Computed values

- amorphous O-Al (40 at.% Al, balance O), S atom occupying an O site (SO), average over sites: HSE06 (remark: this method missed its lab check; a learned potential made the glass; often inside a band) vertical level above valence band (charge +1 to +2) -0.66 eV, vertical level below conduction band (charge +1 to +2) 6.07 eV, vertical level above valence band (charge 0 to +1) -0.04 eV, vertical level below conduction band (charge 0 to +1) 5.50 eV
- Th2S5 [Pbcn], interstitial H, in the growth that favours it most: r2SCAN with HSE06 band edges formation energy with Fermi level at valence band top (charge +1) 0.22 eV, formation energy with Fermi level at valence band top (charge 0) 2.60 eV, formation energy with Fermi level at valence band top (charge -1) 4.01 eV